{"formula": "LaIrIn", "sg": "Pnma", "xc": "r²SCAN", "formation energy relative to the convex hull [meV per atom]": 0.0, "E_coh per atom [eV atom⁻¹]": 5.26, "Fermi-level density of states [per eV per atom]": 0.59, "bare electronic specific heat coefficient γ [mJ/(mol K²)]": 4.20, "density ρ [g/cm3]": 10.66, "energy of formation including the spin-orbit interaction [eV atom⁻¹]": -0.762}
{"formula": "Ti₂Nb", "sg": "P2₁/m", "xc": "r²SCAN", "formation energy relative to the convex hull [meV per atom]": 60, "E_coh per atom [eV atom⁻¹]": 5.21, "Fermi-level density of states [per eV per atom]": 1.17, "bare electronic specific heat coefficient γ [mJ/(mol K²)]": 8.25, "density ρ [g/cm3]": 5.96}
{"formula": "FrCm₂F₈", "sg": "C2/m", "xc": "r²SCAN", "formation energy relative to the convex hull [meV per atom]": 0.0, "Fermi-level density of states [per eV per atom]": 0.62, "bare electronic specific heat coefficient γ [×10⁻⁴ k_B/K per atom]": 1.74, "density ρ [g/cm3]": 7.97, "net magnetic moment [μB per formula unit]": 13, "energy of formation including the spin-orbit interaction [eV atom⁻¹]": -3.740}
{"formula": "SrLa₄Se₅", "sg": "C2/m", "xc": "r2SCAN+rVV10", "formation energy relative to the convex hull [meV per atom]": 22, "E_coh per atom [eV atom⁻¹]": 5.51, "Fermi-level density of states [per eV per atom]": 0.50, "bare electronic specific heat coefficient γ [mJ/(mol K²)]": 11.8, "density ρ [g/cm3]": 6.06}
{"formula": "Ti₃S₄", "sg": "C2/m", "xc": "r²SCAN", "formation energy relative to the convex hull [meV per atom]": 35, "E_coh per atom [eV atom⁻¹]": 5.32, "Fermi-level density of states [per eV per atom]": 0.54, "bare electronic specific heat coefficient γ [mJ/(mol K²)]": 8.89, "density ρ [g/cm3]": 3.75, "lab value": "density = 3.798 g/cm³ (monoclinic superstructure of NiAs type, powder, pycnometry)"}
{"formula": "SrPd₃Ga₂", "sg": "P6/mmm", "xc": "r²SCAN", "formation energy relative to the convex hull [meV per atom]": 0.0, "E_coh per atom [eV atom⁻¹]": 4.11, "Fermi-level density of states [per eV per atom]": 0.19, "bare electronic specific heat coefficient γ [mJ/(mol K²)]": 2.64, "density ρ [g/cm3]": 8.20}
{"formula": "NiIr₅", "sg": "Cmmm", "xc": "r²SCAN", "formation energy relative to the convex hull [meV per atom]": 49, "E_coh per atom [eV atom⁻¹]": 6.67, "Fermi-level density of states [per eV per atom]": 1.00, "bare electronic specific heat coefficient γ [mJ/(mol K²)]": 14.16, "density ρ [g/cm3]": 20.55, "energy of formation including the spin-orbit interaction [eV atom⁻¹]": 0.030}
{"formula": "Y₃Co₄Ge₁₃", "sg": "Pm-3n", "xc": "r²SCAN", "formation energy relative to the convex hull [meV per atom]": 74, "E_coh per atom [eV atom⁻¹]": 4.40, "Fermi-level density of states [per eV per atom]": 0.29, "bare electronic specific heat coefficient γ [mJ/(mol K²)]": 13.8, "density ρ [g/cm3]": 7.23}
{"formula": "CaPtIn₄", "sg": "Cmcm", "xc": "r²SCAN", "formation energy relative to the convex hull [meV per atom]": 7, "E_coh per atom [eV atom⁻¹]": 3.49, "Fermi-level density of states [per eV per atom]": 0.30, "bare electronic specific heat coefficient γ [mJ/(mol K²)]": 4.32, "density ρ [g/cm3]": 8.14, "energy of formation including the spin-orbit interaction [eV atom⁻¹]": -0.588}
{"formula": "ZnGa2Sn2", "sg": "P4/mbm", "xc": "r²SCAN", "formation energy relative to the convex hull [meV per atom]": 185, "E_coh per atom [eV atom⁻¹]": 2.55, "Fermi-level density of states [per eV per atom]": 0.41, "bare electronic specific heat coefficient γ [mJ/(mol K²)]": 4.80, "density ρ [g/cm3]": 6.50, "energy of formation including the spin-orbit interaction [eV atom⁻¹]": 0.186}
{"formula": "Y₆Cu₅Al", "sg": "Cmmm", "xc": "r²SCAN", "formation energy relative to the convex hull [meV per atom]": 34, "E_coh per atom [eV atom⁻¹]": 4.23, "Fermi-level density of states [per eV per atom]": 0.55, "bare electronic specific heat coefficient γ [mJ/(mol K²)]": 15.5, "density ρ [g/cm3]": 5.70}
{"formula": "YScPtAu", "sg": "P4mm", "xc": "r²SCAN", "formation energy relative to the convex hull [meV per atom]": 60, "E_coh per atom [eV atom⁻¹]": 5.39, "Fermi-level density of states [per eV per atom]": 0.69, "bare electronic specific heat coefficient γ [mJ/(mol K²)]": 6.48, "density ρ [g/cm3]": 10.77, "energy of formation including the spin-orbit interaction [eV atom⁻¹]": -1.083}
{"formula": "Ca₂IrSi", "sg": "Amm2", "xc": "r²SCAN", "formation energy relative to the convex hull [meV per atom]": 79, "E_coh per atom [eV atom⁻¹]": 4.63, "Fermi-level density of states [per eV per atom]": 0.44, "bare electronic specific heat coefficient γ [mJ/(mol K²)]": 4.12, "density ρ [g/cm3]": 5.17, "energy of formation including the spin-orbit interaction [eV atom⁻¹]": -0.626}
{"formula": "RhPd₃B₂", "sg": "C2/m", "xc": "r²SCAN", "formation energy relative to the convex hull [meV per atom]": 38, "E_coh per atom [eV atom⁻¹]": 5.30, "Fermi-level density of states [per eV per atom]": 0.28, "bare electronic specific heat coefficient γ [mJ/(mol K²)]": 3.96, "density ρ [g/cm3]": 9.84}
{"formula": "AgPd₂Te₄", "sg": "P2/m", "xc": "r2SCAN+rVV10", "formation energy relative to the convex hull [meV per atom]": 54, "E_coh per atom [eV atom⁻¹]": 3.40, "Fermi-level density of states [per eV per atom]": 0.40, "bare electronic specific heat coefficient γ [mJ/(mol K²)]": 6.51, "density ρ [g/cm3]": 8.03, "energy of formation including the spin-orbit interaction [eV atom⁻¹]": -0.238}
{"formula": "Ag2NiF6", "sg": "P42/mnm", "xc": "r2SCAN+U", "formation energy relative to the convex hull [meV per atom]": 50, "Fermi-level density of states [per eV per atom]": 0.05, "bare electronic specific heat coefficient γ [mJ/(mol K²)]": 1.08, "density ρ [g/cm3]": 5.39}
{"formula": "YRu2", "sg": "Fd-3m", "xc": "r²SCAN", "formation energy relative to the convex hull [meV per atom]": 27, "E_coh per atom [eV atom⁻¹]": 5.86, "Fermi-level density of states [per eV per atom]": 0.86, "bare electronic specific heat coefficient γ [mJ/(mol K²)]": 6.09, "density ρ [g/cm3]": 9.12}
{"formula": "TlPuO", "sg": "P4/nmm", "xc": "r²SCAN", "formation energy relative to the convex hull [meV per atom]": 1, "E_coh per atom [eV atom⁻¹]": 4.72, "Fermi-level density of states [per eV per atom]": 0.87, "bare electronic specific heat coefficient γ [mJ/(mol K²)]": 6.15, "density ρ [g/cm3]": 11.7, "energy of formation including the spin-orbit interaction [eV atom⁻¹]": -2.016}
{"formula": "Ti₂Ni₂Zn₃", "sg": "R-3m", "xc": "r²SCAN", "formation energy relative to the convex hull [meV per atom]": 54, "E_coh per atom [eV atom⁻¹]": 3.60, "Fermi-level density of states [per eV per atom]": 0.34, "bare electronic specific heat coefficient γ [mJ/(mol K²)]": 5.60, "density ρ [g/cm3]": 7.06}
{"formula": "Y2Mg3Ga4", "sg": "Cmce", "xc": "r²SCAN", "formation energy relative to the convex hull [meV per atom]": 113, "E_coh per atom [eV atom⁻¹]": 3.15, "Fermi-level density of states [per eV per atom]": 0.43, "bare electronic specific heat coefficient γ [mJ/(mol K²)]": 9.09, "density ρ [g/cm3]": 4.68}
{"formula": "ScPtSi", "sg": "Pnma", "xc": "r²SCAN", "formation energy relative to the convex hull [meV per atom]": 0.0, "E_coh per atom [eV atom⁻¹]": 6.06, "Fermi-level density of states [per eV per atom]": 0.37, "bare electronic specific heat coefficient γ [mJ/(mol K²)]": 2.58, "density ρ [g/cm3]": 8.96, "energy of formation including the spin-orbit interaction [eV atom⁻¹]": -1.268}
{"formula": "Y₂Al", "sg": "Cmcm", "xc": "r²SCAN", "formation energy relative to the convex hull [meV per atom]": 47, "E_coh per atom [eV atom⁻¹]": 4.23, "Fermi-level density of states [per eV per atom]": 0.80, "bare electronic specific heat coefficient γ [mJ/(mol K²)]": 5.70, "density ρ [g/cm3]": 4.26, "lab value": "Y2Al (Pnma): density = 4.344 g/cm³ (X-ray density)"}
{"formula": "TlVAsO6", "sg": "C2", "xc": "r²SCAN", "formation energy relative to the convex hull [meV per atom]": 83, "E_coh per atom [eV atom⁻¹]": 4.58, "Fermi-level density of states [per eV per atom]": 0.02, "bare electronic specific heat coefficient γ [mJ/(mol K²)]": 0.45, "density ρ [g/cm3]": 6.96, "energy of formation including the spin-orbit interaction [eV atom⁻¹]": -1.603}
{"formula": "Sc₄MnZn₃", "sg": "P4/mmm", "xc": "r²SCAN", "formation energy relative to the convex hull [meV per atom]": 22, "E_coh per atom [eV atom⁻¹]": 3.28, "Fermi-level density of states [per eV per atom]": 0.92, "bare electronic specific heat coefficient γ [mJ/(mol K²)]": 17.28, "density ρ [g/cm3]": 4.78}
{"formula": "CaCo(PO₄)₂", "sg": "C2/m", "xc": "r2SCAN+U", "formation energy relative to the convex hull [meV per atom]": 103, "Fermi-level density of states [per eV per atom]": 0.25, "bare electronic specific heat coefficient γ [mJ/(mol K²)]": 7.2, "density ρ [g/cm3]": 3.34}
{"formula": "Hf2ZrCo3", "sg": "P4/mmm", "xc": "r²SCAN", "formation energy relative to the convex hull [meV per atom]": 1, "E_coh per atom [eV atom⁻¹]": 5.81, "Fermi-level density of states [per eV per atom]": 0.44, "bare electronic specific heat coefficient γ [mJ/(mol K²)]": 6.24, "density ρ [g/cm3]": 10.74, "energy of formation including the spin-orbit interaction [eV atom⁻¹]": -0.386}
{"formula": "Cu₂Ag₂AuZn₂", "sg": "C2/m", "xc": "r²SCAN", "formation energy relative to the convex hull [meV per atom]": 62, "E_coh per atom [eV atom⁻¹]": 2.89, "Fermi-level density of states [per eV per atom]": 0.24, "bare electronic specific heat coefficient γ [mJ/(mol K²)]": 3.92, "density ρ [g/cm3]": 10.84, "energy of formation including the spin-orbit interaction [eV atom⁻¹]": -0.053}
{"formula": "Rb₃CuMn₂Br₉", "sg": "P-3m1", "xc": "r2SCAN+U+rVV10", "formation energy relative to the convex hull [meV per atom]": 24, "Fermi-level density of states [per eV per atom]": 0.14, "bare electronic specific heat coefficient γ [mJ/(mol K²)]": 4.8, "density ρ [g/cm3]": 4.42}
{"formula": "Fe2Co2Ni", "sg": "I4/mmm", "xc": "r²SCAN", "formation energy relative to the convex hull [meV per atom]": 88, "E_coh per atom [eV atom⁻¹]": 4.78, "Fermi-level density of states [per eV per atom]": 0.69, "bare electronic specific heat coefficient γ [mJ/(mol K²)]": 8.15, "density ρ [g/cm3]": 8.43}
{"formula": "Ti₄NbAu₃", "sg": "P4/mmm", "xc": "r²SCAN", "formation energy relative to the convex hull [meV per atom]": 85, "E_coh per atom [eV atom⁻¹]": 4.75, "Fermi-level density of states [per eV per atom]": 0.90, "bare electronic specific heat coefficient γ [mJ/(mol K²)]": 16.96, "density ρ [g/cm3]": 10.57, "energy of formation including the spin-orbit interaction [eV atom⁻¹]": -0.346}
{"formula": "ZrCrAl₄", "sg": "Pmma", "xc": "r²SCAN", "formation energy relative to the convex hull [meV per atom]": 245, "E_coh per atom [eV atom⁻¹]": 4.11, "Fermi-level density of states [per eV per atom]": 0.39, "bare electronic specific heat coefficient γ [mJ/(mol K²)]": 5.52, "density ρ [g/cm3]": 4.14}
{"formula": "Y₂Rh₃Al₉", "sg": "Cmcm", "xc": "r²SCAN", "formation energy relative to the convex hull [meV per atom]": 0.0, "E_coh per atom [eV atom⁻¹]": 4.96, "Fermi-level density of states [per eV per atom]": 0.33, "bare electronic specific heat coefficient γ [mJ/(mol K²)]": 10.9, "density ρ [g/cm3]": 5.23}